Calculated properties

## Ca3Ag4Pb2 [P-6m2]
r2SCAN results
total magnetic moment per formula unit: 0.00 μB